With r2SCAN+rVV10, we obtain for TiRu2O7 in Pnma a conventional cell volume of 420.8 Å³, a number of atoms in the cell of 40 and a volume per atom of 10.52 Å³.

Calculations on AuClO<sub>12</sub>Ti<sub>6</sub> in #15 with HSE06 hybrid DFT yield a conventional cell volume of 1521 Å³ and a number of formula units Z of 4.

Calculations on Mn3NiPt2Sb3 in Imm2 with r2SCAN meta-GGA yield a conventional cell volume (18 atoms) of 342.2 Å³ and a volume per atom of 19.01 Å³.

With PET-MAD-S 1.6 (machine-learned potential), we obtain for Nb<sub>5</sub>Sc in #65 a conventional cell volume of 225.0 Å³ and a number of atoms in the cell of 12.

Calculations on AsAuCa in #189 with PET-OMAD-S (machine-learned potential) yield a conventional cell volume (9 atoms) of 183.9 Å³.

With r2SCAN meta-GGA, we obtain for Cu<sub>3</sub>O<sub>2</sub> in #166 a conventional cell volume (hexagonal axes, Z = 3) of 188.2 Å³ and a volume per atom of 12.55 Å³.

With r2SCAN meta-GGA, we obtain for AlCs<sub>3</sub>O<sub>3</sub> in #12 a conventional cell volume of 638.7 Å³ and a number of atoms in the cell of 28.

Calculations on Ti2TaAl3 in Cmmm with N12 yield a conventional cell volume (Z = 2) of 191.2 Å³.

With WC, we obtain for HfMg<sub>3</sub>Y<sub>2</sub> in #123 a conventional cell volume of 146.4 Å³ and a number of formula units Z of 1.

With r2SCAN+rVV10, we obtain for Cl<sub>3</sub>IK<sub>2</sub>Pd in #38 a conventional cell volume of 423.8 Å³ and a number of atoms in the cell of 14.

With r2SCAN meta-GGA, we obtain for MoTi<sub>2</sub>V in #216 a conventional cell volume of 252.2 Å³ and a number of atoms in the cell of 16.

Calculations on LaGa3Al4 in P4/mmm with r2SCAN meta-GGA yield a conventional cell volume (8 atoms) of 158.8 Å³.

Calculations on Bi<sub>2</sub>SbTe<sub>4</sub> in #74 with MACE-MPA-0 (machine-learned potential) yield a conventional cell volume of 1004 Å³ and a number of atoms in the cell of 28.

With PET-OMat-S (machine-learned potential), we obtain for CoCu<sub>10</sub>Ni<sub>5</sub> in #65 a conventional cell volume (Z = 2) of 363.7 Å³.

Calculations on Al<sub>5</sub>As<sub>2</sub>Sb<sub>3</sub> in #166 with DFT (PBEsol) yield a conventional cell volume (hexagonal axes) of 631.5 Å³ and a number of formula units Z of 3.

Calculations on spinel MgRh2O4 in Fd-3m with r2SCAN meta-GGA yield a conventional cell volume (56 atoms) of 624.4 Å³.

With HSE06+D3(BJ), we obtain for C<sub>4</sub>Cl<sub>2</sub>F<sub>6</sub>Te in #15 a conventional cell volume of 906.3 Å³ and a number of atoms in the cell of 52.

Calculations on Au<sub>3</sub>VY<sub>2</sub> in #166 with HSE12s yield a conventional cell volume (hexagonal axes, 18 atoms) of 381.3 Å³.

Calculations on K<sub>2</sub>PtS<sub>2</sub> in #71 with r2SCAN meta-GGA yield a conventional cell volume (10 atoms) of 241.6 Å³.

Calculations on O<sub>6</sub>Si<sub>2</sub>Sn in #5 with rigid-ion Morse (force field) yield a conventional cell volume of 266.9 Å³ and a number of atoms in the cell of 18.

Calculations on AlO<sub>4</sub>P in #136 with r2SCAN meta-GGA yield a conventional cell volume of 433.7 Å³, a number of atoms in the cell of 24 and a volume per atom of 18.07 Å³.

Calculations on MgNa<sub>2</sub>S<sub>4</sub>Zr in #10 with r2SCAN meta-GGA yield a conventional cell volume of 161.0 Å³ and a number of atoms in the cell of 8.

With r2SCAN meta-GGA, we obtain for Cu<sub>3</sub>ScTi in #107 a conventional cell volume of 146.7 Å³ and a number of atoms in the cell of 10.

With HSE06 hybrid DFT, we obtain for KO<sub>10</sub>Sr<sub>2</sub>Ta<sub>3</sub> in #38 a conventional cell volume (32 atoms) of 470.4 Å³ and a volume per atom of 14.70 Å³.

With r2SCAN meta-GGA, we obtain for AlBO<sub>4</sub>Sr in #14 a conventional cell volume (28 atoms) of 321.2 Å³.

Calculations on BIn<sub>2</sub>N<sub>5</sub>Sc<sub>2</sub> in #8 with DFT (PBEsol) yield a conventional cell volume of 240.0 Å³ and a number of formula units Z of 2.

With DFT-LDA, we obtain for Cd<sub>2</sub>HgSeTe<sub>2</sub> in #44 a conventional cell volume (12 atoms) of 371.6 Å³ and a volume per atom of 30.97 Å³.

Calculations on GeLa<sub>4</sub>Sb<sub>2</sub> in #122 with r2SCAN+rVV10 yield a conventional cell volume of 880.0 Å³ and a number of atoms in the cell of 28.

With vdW-DF-cx, we obtain for F<sub>3</sub>O<sub>3</sub>SeTa in #148 a conventional cell volume (hexagonal axes, Z = 12) of 1495 Å³.

With HSE06 hybrid DFT, we obtain for RhV in #221 a conventional cell volume of 28.28 Å³, a number of formula units Z of 1 and a volume per atom of 14.14 Å³.

Calculations on Pt<sub>4</sub>Sb<sub>3</sub>Sn<sub>6</sub>Te<sub>3</sub> in #146 with r2SCAN meta-GGA yield a conventional cell volume (hexagonal axes, 48 atoms) of 1280 Å³.

Calculations on PbTl<sub>8</sub> in #139 with r2SCAN meta-GGA yield a conventional cell volume (Z = 2) of 544.9 Å³.